Calculated properties

## monoclinic MgZn5CdS7 (space group No. 8)
r²SCAN+rVV10 results
cell volume V: 573.9 Å³
number of atoms in the cell: 28

## monoclinic Sb2NiCS2 (space group No. 8)
PET-OMat-S (machine-learned potential) results
remark: doubtful
cell volume V (12 atoms): 225.8 Å³

## rhombohedral Cs2LiCoF6 (space group No. 166)
MACE-MPA-0 (machine-learned potential) results
cell volume V (hexagonal axes, 60 atoms): 1043 Å³

## In4GaTe5 (space group Immm)
r²SCAN results
cell volume V: 586.7 Å³
number of formula units Z: 2